According to r2SCAN + spin-orbit coupling, holes in Rb3ScCl6 in Fm-3m has a Seebeck coefficient at 300 K and a carrier concentration of 1e+18 cm⁻³ of 752 uV/K, a Seebeck coefficient at 300 K and a carrier concentration of 1e+19 cm⁻³ of 554 uV/K, a Seebeck coefficient at 300 K and a carrier concentration of 1e+20 cm⁻³ of 355 uV/K and a Seebeck coefficient at 300 K and a carrier concentration of 1e+21 cm⁻³ of 158 uV/K.
According to r2SCAN+U, PdTiO2 in R-3m, #166 has a max. atomic moment of 0.37 μB, a magnetization of 0.00 T and an unsigned degree of spin polarisation at E_F of 51 %.
At the r2SCAN+U level, Cu3Mn2SbO6 in C2/m, #12 shows a density of 5.57 g/cm3 and a ΔE vs. competing phases of 9 meV atom⁻¹.
According to r²SCAN, BaBi2O6 in P-31m, #162 has a mean atomic volume of 17.5 Å^3/atom.
At the HSE level, Na5Ho4Si4O16F in I-4, #82 (remark: 4f levels left out) shows a calculated band gap of 6.70 eV.
At the r2SCAN+rVV10 level, RbTlAgBr6 in C2 shows a magnitude of the Ag spin magnetic moment with spin-orbit coupling of 0.31 μB.
At the r2SCAN + spin-orbit coupling level, free carriers (electrons) in BaAgInSe3 in P2_1/m, #11 (remark: The undoped crystal's own electrons and holes change the coefficient by 10 μV/K or more up to 10¹⁸ per cm³ at 900 K, and the second set's often at heavier doping and lower temperature too. Those values hang on the gap, and on giving electrons and holes the same relaxation time. r2SCAN usually makes a gap too narrow. HSE06 gives these bands a gap of 1.30 eV) shows a Seebeck coefficient at 600 K and a carrier concentration of 1e+18 cm⁻³ of -405 uV/K, a Seebeck coefficient at 600 K and a carrier concentration of 1e+19 cm⁻³ of -227 uV/K, a Seebeck coefficient at 600 K and a carrier concentration of 1e+20 cm⁻³ of -134 uV/K and a Seebeck coefficient at 600 K and a carrier concentration of 1e+21 cm⁻³ of -75 uV/K.
At the r2SCAN+rVV10 level, MgIn2Po4 in I-42m shows a ΔE_hull of 0.0 meV atom⁻¹, a cohesive energy of 2.82 eV atom⁻¹, a density of 6.86 g/cm3 and a ΔE_f with SOC of -0.326 eV atom⁻¹.
At the r²SCAN level, the (0001) surface of Y8CoIn3 in P63mc (ending in 3 Y over Y) shows a WF of 3.04 eV.
According to r²SCAN, Sc6MnGa2 in P-62m, #189 has an average Bader charge of Sc of 1.25 e, an average Bader charge of Mn of -2.97 e and an average Bader charge of Ga of -2.28 e.
At the r2SCAN with HSE06 band edges level, Fe on Ca's site in Ba3CaSi2 in Ibam (in the growth that favours it most) (remark: further charges may be stable) shows a defect formation energy ΔH_D,q (q = +3, E_F = E_V) of 2.00 eV, a defect formation energy ΔH_D,q (q = +2, E_F = E_V) of 1.83 eV and a defect formation energy ΔH_D,q (q = +1, E_F = E_V) of 2.03 eV.
According to r²SCAN, Ti4SnC3 in P6_3/mmc, #194 has an elastic modulus c11 of 394 GPa, an elastic modulus c12 of 95.8 GPa, an elastic modulus c13 of 89.3 GPa, an elastic modulus c33 of 342 GPa and an elastic modulus c44 of 127 GPa.
At the r2SCAN+rVV10 level, ordered Mg0.2Zn0.8O in P3m1, #156 shows a mean atomic volume of 11.7 Å^3/atom.
At the r²SCAN level, Cu2Au5Zn in I4/mmm shows a calculated band gap of 0.00 eV.
According to HSE, GeSb4SiO7(BO3)2 in P1 has a calculated direct band gap of 5.17 eV, a calculated energy gap including spin-orbit interaction of 5.09 eV, a density of 2.91 g/cm3 and a ΔE vs. competing phases of 60 meV atom⁻¹.
At the r2SCAN + spin-orbit coupling level, La5GaTe8 in I-4, #82 (remark: The undoped crystal's own electrons and holes change the coefficient by 10 μV/K or more up to 10¹⁸ per cm³ at 900 K, and the second set's often at heavier doping and lower temperature too. Those values hang on the gap, and on giving electrons and holes the same relaxation time. r2SCAN usually makes a gap too narrow. HSE06 gives these bands a gap of 1.38 eV) shows an equilibrium electron-hole pair density of the undoped crystal at 600 K of 1.5e+15 per cm³ and an equilibrium electron-hole pair density of the undoped crystal at 900 K of 1.5e+17 per cm³.
At the DD-r2SCANH level, NaBa2AgBr6 in R3, #146 shows a calculated direct gap E_g,dir of 5.941 eV.
At the r²SCAN level, the 119Sn Mössbauer resonance in Pr3Ag4Sn4 in Immm, #71 shows an average isomer shift relative to CaSnO3 or SnO2 of 1.78 mm/s.
At the r2SCAN+rVV10 with HSE06 band edges level, Pnma YScO3 (110) grown on P6_3mc GaN (10-10) shows a VBO (YScO3 relative to GaN) of -1.20 eV and a CBO (YScO3 relative to GaN) of 1.90 eV.
According to r²SCAN, AgZn3GaS5 in P1, #1 has an average Bader charge of Ag of 0.42 e, an average Bader charge of Zn of 0.97 e, an average Bader charge of Ga of 1.34 e and an average Bader charge of S of -0.94 e.
At the r²SCAN level, FeNi12Ga3 in P4/mmm, #123 shows a V_zz at the Fe nucleus of 0.55 ×10²¹ V/m² and a η of the EFG at Fe of 0.00.
According to r2SCAN+rVV10, Ba2Ti3Se8 in C2/m has a m_h* along b of 0.26 mₑ, a hole effective mass at 4 degrees from the crystallographic c direction of 0.84 mₑ and a hole eff. mass (4° from bc-plane normal) of 16 mₑ.
According to HSE, Rb2BaNpTe4 in P2/m has a calculated band gap of 1.02 eV.
According to HSE, TlMgRu2O8 in C2/m, #12 has a calculated band gap of 0.00 eV.